DFT results

## In4MgON4 in Cmc2_1
r²SCAN+rVV10 results
incompressibility: 135 GPa

## rock salt YSb in Fm-3m, (111) facet, top layer a half layer of Y, then Sb
r²SCAN+rVV10 results
specific surface energy: 1.62 J/m²

## ZnMg3O4 in Cm
r2SCAN meta-GGA results
elastic stiffness C11: 177 GPa
elastic stiffness C12: 102 GPa
elastic stiffness C13: 89.7 GPa
elastic stiffness C22: 206 GPa
elastic stiffness C23: 108 GPa
elastic stiffness C33: 202 GPa

## SnCa2GeTe4 in Cmmm
r²SCAN+rVV10 results
incompressibility: 46 GPa

## ZnNi5 in P6_3/mcm
r2SCAN meta-GGA results
shear modulus G: 84 GPa
modulus of elasticity in tension: 219 GPa

## PdScSi in Pnma
r2SCAN meta-GGA results
interband part of Im ε(ω) at a photon energy of 0.5 eV: 42
interband part of Im ε(ω) at a photon energy of 0.75 eV: 23
interband part of Im ε(ω) at a photon energy of 1 eV: 24
interband part of Im ε(ω) at a photon energy of 1.25 eV: 26
interband part of Im ε(ω) at a photon energy of 1.5 eV: 18
interband part of Im ε(ω) at a photon energy of 2 eV: 17

## Au2SrBa4S7O in Cm, (100)-plane biaxial strain: +3%
r2SCAN meta-GGA results
average volume per atom: 27.4 Å3/atom

## AlB2-type MoB2, -0.5% uniaxial deformation along [1-100]
r2SCAN meta-GGA results
average lateral strain: 0.145 %

## ScTaFeRu in P4mm
r2SCAN meta-GGA results
average Bader charge of Sc: 1.47 e
average Bader charge of Ta: 1.07 e
average Bader charge of Fe: -1.07 e
average Bader charge of Ru: -1.48 e

## NpCd2CsBr8 in P-3
r²SCAN+rVV10 results
electron DOS effective mass: 16 m0
conduction-band effective DOS at 300 K: 1.6e+21 cm^-3
spacing of the two lowest conduction bands in the spin channel of the CBM: 0.08 eV
energy separation to the opposite-spin conduction band minimum: 0.35 eV
hole eff. mass: 33 m0
hole DOS mass mdh: 8.5 m0

## Pd3CdO4 in Pm-3n, negative charge carriers (e⁻)
r²SCAN + spin-orbit coupling results
remark: The undoped crystal's own electrons and holes change the coefficient by 10 μV/K or more up to 10²¹ per cm³ at 300 K, up to 10²¹ at 600 K and up to 10²¹ at 900 K, and the second set's often at heavier doping and lower temperature too. Those values, of which some even have their sign reversed, hang on the overlap, and on giving electrons and holes the same relaxation time. r2SCAN can close a real gap
thermoelectric power (TEP) at 300 K with doping of 1e+18 per cubic centimetre: -11 uV/K
thermoelectric power (TEP) at 300 K with doping of 1e+19 per cubic centimetre: -13 uV/K
thermoelectric power (TEP) at 300 K with doping of 1e+20 per cubic centimetre: -33 uV/K
thermoelectric power (TEP) at 300 K with doping of 1e+21 per cubic centimetre: -56 uV/K

## PbRaSe2 in Pmm2
r²SCAN shifted to the HSE06 gap + spin-orbit coupling results
long-wavelength limit of the optical refractive index n∞: 2.98
high-frequency dielectric constant: 8.86
real refractive index (589 nm): 3.63
zero-frequency electronic birefringence Δn(0): 0.486
birefringence at 589 nm: 1.459
direct absorption onset at α = 1 μm⁻¹: 1.10 eV

## film of ZrS(001) [P4/nmm] on LiCl(100) [Fm-3m], lattice match 2
r²SCAN+rVV10 results
remark: this method failed a lab check: work of separation
work per unit area to separate the interface into two free surfaces: 0.273 J/m²

## CuNi3Mn2 in P4/mmm, with the lattice vectors of Mn2Pd3Cu
HSEsol results
remark: doubtful: it relaxed to a cell whose proportions differ from the given one's by over 8%
near-Fermi-level density of states (DOS, window half-width ≈ 0.4 eV): 0.289 states/eV per atom
maximum local spin moment: 4.465 μB

## MoCrSr4O8 in C2/m
r²SCAN+U results
effective mass of electrons in the [101] direction: 1.3 m0
effective mass of electrons in the [10−1] direction: 12 m0
electron mass parallel to the b-axis: 18 m0

## MnSb4O12 in P1
r²SCAN+U results
mass per unit volume: 6.07 g/cm³
decomposition energy ΔEd (compound minus competing phases): 50 meV per atom